Calculated properties

rhombohedral AgZnF₆ (R3̄, #148)
functional: DFT-r2SCAN
energy separation to the next valence band of the same spin: 0.76 eV

cubic TiNiIrGa (F4̄3m, #216)
functional: DFT-r2SCAN
energy separation to the next valence band of the same spin: 0.00 eV

monoclinic Cs₂Ag₂MnCl₆ (C2/m, #12)
functional: r²SCAN+U+rVV10
energy separation to the next valence band of the same spin: 0.19 eV

elpasolite Cs₂KYbF₆
functional: DFT-r2SCAN
energy separation to the next valence band of the same spin: 0.00 eV
energy separation between the spin-up and spin-down valence-band maxima: 0.96 eV

monoclinic KCoIrSe₃ (P2₁/m, #11)
functional: DFT-r2SCAN
energy separation to the next valence band of the same spin: 0.12 eV

orthorhombic Cu₂OF₂ (Fddd, #70)
functional: DFT-r2SCAN
energy separation to the next valence band of the same spin: 0.00 eV

orthorhombic Sr₃VO₆ (Cmc2₁, #36)
functional: DFT-r2SCAN
energy separation to the next valence band of the same spin: 0.06 eV

rhombohedral Tl₃Ce₃NpSe₈ (R3̄m, #166)
functional: r²SCAN+rVV10
energy separation to the next valence band of the same spin: 0.00 eV
energy separation between the spin-up and spin-down valence-band maxima: 0.69 eV

rhombohedral Mn₃GeI₈ (R3̄m, #166)
functional: r²SCAN+U+rVV10
energy separation to the next valence band of the same spin: 0.07 eV

monoclinic Rb₃CeAc₂S₆ (C2/m, #12)
functional: r²SCAN+rVV10
energy separation to the next valence band of the same spin: 2.03 eV
energy separation between the spin-up and spin-down valence-band maxima: 2.01 eV

tetragonal Ba₂MnTe₂F₂ (P4̄m2, #115)
functional: r²SCAN+rVV10
energy separation to the next valence band of the same spin: 0.27 eV

orthorhombic yttrium chromite
functional: r²SCAN+U
energy separation to the next valence band of the same spin: 0.00 eV